{"compound": "BeSe₄Zn₃", "space_group": "I4̄2m", "system": "native Se interstitial", "method": "HSE06", "trap level E_t − E_v (+2/+1) [eV]": 0.14, "trap depth E_c − E_t (+2/+1) [eV]": 2.84, "trap level E_t − E_v (+1/0) [eV]": 0.42, "trap depth E_c − E_t (+1/0) [eV]": 2.56}